We ran r²SCAN on BaCaO4Si in P3m1, trigonal and found that its volume of the conventional unit cell is 203.8 Å³, its number of formula units Z is 2 and its volume per atom is 14.56 Å³.

We ran r²SCAN on Au5In4Sn in I4/m, tetragonal and found that its volume of the conventional unit cell is 459.0 Å³ and its number of atoms in the cell is 20.

When Au3B2Y in P6/mmm, hexagonal is calculated with r²SCAN, the volume of the conventional unit cell (Z = 1) is 93.01 Å³.

When Br4CaNa2 in I4/mmm, tetragonal is calculated with PET-OMat-S (machine-learned potential), the volume of the conventional unit cell is 497.4 Å³ and the number of atoms in the cell is 14.

We ran SevenNet-0 (machine-learned potential) on YAlO3 in R-3 and found that its volume of the conventional unit cell (hexagonal axes) is 348.0 Å³ and its number of atoms in the cell is 30.

When U3Si in Pm-3m is calculated with GGA-PBE, the volume of the conventional unit cell is 77.24 Å³ and the number of atoms in the cell is 4.

When BrGa2SbSe in Pmn21, orthorhombic is calculated with HSE, the volume of the conventional unit cell is 317.2 Å³ and the number of atoms in the cell is 10.

When cesium hafnium iodide in Fm-3m, cubic is calculated with GGA-PBE, the volume of the conventional unit cell (36 atoms) is 1733 Å³ and the volume per atom is 48.14 Å³.

When C6MoNb3Ta2 in P3m1, trigonal is calculated with r²SCAN, the volume of the conventional unit cell (12 atoms) is 132.6 Å³.

When STeZn2 in P-4m2, tetragonal is calculated with PET-MAD-S 1.6 (machine-learned potential), the volume of the conventional unit cell is 95.36 Å³ and the number of formula units Z is 1.

We ran GGA-PBE on VMnSi3 in Cmcm and found that its volume of the conventional unit cell is 274.4 Å³ and its number of atoms in the cell is 20.

When NaAgTe in P63/mmc is calculated with GGA-PBEsol, the volume of the conventional unit cell is 153.2 Å³, the number of atoms in the cell is 6 and the volume per atom is 25.53 Å³.